We ran rev-vdW-DF2 on PbBi2TeSe3 (P2/m) and found that its volume of the conventional unit cell (Z = 2) is 427.9 Å³.
We ran PBE on WTi3Zr3N7 (Cm) and found that its volume of the conventional unit cell is 303.0 Å³, its number of formula units Z is 2 and its volume per atom is 10.82 Å³.
When GeSiO4 (F-43m) is calculated with PBEsol, the volume of the conventional unit cell is 451.9 Å³ and the number of atoms in the cell is 24.
When Ag2HgGeTe4 (I-4) is calculated with PBEsol, the volume of the conventional unit cell is 500.5 Å³ and the number of formula units Z is 2.
When corundum-type Ga2O3 is calculated with GFN1-xTB (tight binding), the volume of the conventional unit cell (hexagonal axes, 30 atoms) is 312.6 Å³ and the volume per atom is 10.42 Å³.
We ran MACE-MPA-0 (machine-learned potential) on CuZrPO5 (C2/c) and found that its volume of the conventional unit cell is 436.4 Å³ and its number of atoms in the cell is 32.
When HgCd3S3Te (R3m) is calculated with HSE06, the volume of the conventional unit cell (hexagonal axes) is 668.4 Å³, the number of formula units Z is 3 and the volume per atom is 27.85 Å³.
We ran r2SCAN on Ga4Bi3Sb (I-42m) and found that its volume of the conventional unit cell (16 atoms) is 499.2 Å³.
We ran PBE on IrGe (Pnma) and found that its volume of the conventional unit cell (Z = 4) is 128.2 Å³ and its volume per atom is 16.03 Å³.
We ran PET-MAD-S 1.6 (machine-learned potential) on AlTlMg2Cl8 (Cmmm) and found that its volume of the conventional unit cell (24 atoms) is 655.0 Å³.
When AuCeRbTe3 (Cmcm) is calculated with r2SCAN+rVV10, the volume of the conventional unit cell (Z = 4) is 805.0 Å³ and the volume per atom is 33.54 Å³.
When W3MoS7Te (P3m1) is calculated with HSE06+D3(BJ), the volume of the conventional unit cell is 209.1 Å³ and the number of formula units Z is 1.
When EuOBr (P4/nmm) is calculated with r2SCAN, the volume of the conventional unit cell is 129.7 Å³, the number of formula units Z is 2 and the volume per atom is 21.61 Å³.
When GaAg3Mg4 (P4/mmm) is calculated with PBEsol, the volume of the conventional unit cell is 143.3 Å³ and the number of atoms in the cell is 8.
We ran PBEsol+D3 on MgCdZn2O4 (Amm2) and found that its volume of the conventional unit cell is 210.7 Å³ and its number of atoms in the cell is 16.
When CuLaS2 (P3m1) is calculated with r2SCAN, the volume of the conventional unit cell (Z = 1) is 91.04 Å³.
We ran LDA on monoclinic ZrO2 (P21/c) and found that its volume of the conventional unit cell is 136.6 Å³ and its number of formula units Z is 4.
We ran BLYP on ZnIn2Te4 (I-4) and found that its volume of the conventional unit cell is 538.4 Å³ and its number of formula units Z is 2.
When MnBa2S3 (P-6) is calculated with SevenNet-0 (machine-learned potential) (remark: doubtful: it relaxed to a cell whose proportions differ from the given one's by over 8%), the volume of the conventional unit cell (6 atoms) is 226.1 Å³ and the volume per atom is 37.68 Å³.
When Bi2NbTaO10 (Amm2) is calculated with r2SCAN+D3(BJ), the volume of the conventional unit cell (28 atoms) is 500.6 Å³.
We ran r2SCAN on BeLiNaF4 (R-3) and found that its volume of the conventional unit cell (hexagonal axes, Z = 18) is 1502 Å³ and its volume per atom is 11.92 Å³.
When Cs3P7 (P4_1) is calculated with r2SCAN, the volume of the conventional unit cell (Z = 4) is 1416 Å³ and the volume per atom is 35.40 Å³.
We ran vdW-DF-cx on calcite-type FeBO3 and found that its volume of the conventional unit cell (hexagonal axes, Z = 6) is 266.7 Å³.
When Zn2Cd6SSe7 (P3m1) is calculated with HSE06, the volume of the conventional unit cell is 433.2 Å³ and the number of atoms in the cell is 16.
When ScGaLu2O6 (P-6m2) is calculated with LDA, the volume of the conventional unit cell (10 atoms) is 121.3 Å³.
When Zr2Ge (P4/nmm) is calculated with PET-OMat-S (machine-learned potential), the volume of the conventional unit cell is 121.8 Å³, the number of atoms in the cell is 6 and the volume per atom is 20.30 Å³.
When Zr2SiGeO8 (Pmmm) is calculated with PET-MAD-S 1.6+D3(BJ) (machine-learned potential), the volume of the conventional unit cell is 129.8 Å³ and the number of formula units Z is 1.
We ran EAM (force field) on Au3Pd4 (Immm) and found that its volume of the conventional unit cell is 219.4 Å³, its number of formula units Z is 2 and its volume per atom is 15.67 Å³.
We ran r2SCAN on HfTi2O2 (Cmmm) and found that its volume of the conventional unit cell is 120.7 Å³, its number of atoms in the cell is 10 and its volume per atom is 12.07 Å³.
When MgGeIn2Ga2O8 (Cm) is calculated with PBEsol, the volume of the conventional unit cell (Z = 2) is 331.6 Å³.
We ran SevenNet-0 (machine-learned potential) on GdOCl (P4/nmm) and found that its volume of the conventional unit cell is 107.7 Å³, its number of formula units Z is 2 and its volume per atom is 17.95 Å³.
When Pb3MgCa5 (P3m1) is calculated with r2SCAN, the volume of the conventional unit cell (9 atoms) is 312.7 Å³ and the volume per atom is 34.74 Å³.